How well do first-principles methods describe Mn3Ga (I4/mmm)?

Band gap
- calculated, r2SCAN meta-GGA: 0.00 eV
- lab: 0 eV (tetragonal DO22, a metal, no gap)

Density
- calculated, r2SCAN meta-GGA: 6.76 g/cm³
- lab: 7184 kg/m³, or 7.184 g/cm³ (tetragonal, 300 K, from X-ray cell)

Net moment
- calculated, r2SCAN meta-GGA: 0.865 μB/atom
- lab: 0.25 μB (saturation moment per atom, tetragonal D0_22, approximate value)